First-principles data

* Al5Sb3Te3 (Pmm2): Boltzmann equation in r2SCAN+rVV10 relative coherence contribution to the lattice thermal conductivity at 300 K (dispersion-corrected r2SCAN) 0.77 %, lattice thermal conductivity anisotropy ratio κ_max/κ_min at 300 K (BTE, r2SCAN) 2.39, minimum over directions of the lattice thermal conductivity κ_l at 300 K from r2SCAN Boltzmann transport 5.26 W/m-K, mean relative phonon linewidth at 300 K (dispersion-corrected r2SCAN) 0.5 %, directionally averaged lattice thermal conductivity κ_L at 300 K from the r2SCAN phonon BTE 8.17 W/m-K